First-principles data

[PBEsol] Cs2ZnCl2Br2 (I4/mmm, No. 139): unit cell volume (14 atoms) = 447.8 Å³, volume per atom = 31.98 Å³
[PBEsol] LaLuO3 (P3m1, No. 156): cell volume V = 71.43 Å³, number of formula units Z = 1
[r²SCAN+rVV10] KInC4 (P6/mmm, No. 191): unit cell volume = 218.6 Å³, number of atoms in the cell = 12, volume per atom = 18.22 Å³
[PET-OMAD-S (machine-learned potential)] MgTiAg4 (Cmmm): cell volume (Z = 2) = 200.6 Å³
[LDA] W6C5 (C2/m, No. 12): volume of the unit cell = 235.1 Å³, number of formula units Z = 2
[PBEsol] Ba8Pd4TeS3 (C2/m, No. 12): cell volume = 1072 Å³, number of formula units Z = 2
[r²SCAN-L] Mg2RuCd (Imm2, No. 44): unit-cell volume (8 atoms) = 138.2 Å³
[r²SCAN+SOC] MgZnPb2As4 (I-4, No. 82): unit cell volume = 445.1 Å³, number of formula units Z = 2, volume per atom = 27.82 Å³
[SevenNet-0 (machine-learned potential)] MnNi5Zn6 (Immm): cell volume = 296.3 Å³, number of formula units Z = 2, volume per atom = 12.34 Å³
[r²SCAN] KRbCdSnCl6 (R3, No. 146): cell volume V (hexagonal axes) = 899.3 Å³, number of formula units Z = 3, volume per atom = 29.98 Å³
[rVV10] Hg3AsS4Br (P6_3mc, No. 186): unit cell volume (Z = 2) = 468.5 Å³
[LDA] Sc2AlIn3N6 (P2/m, No. 10): unit-cell volume = 134.6 Å³, number of formula units Z = 1, volume per atom = 11.22 Å³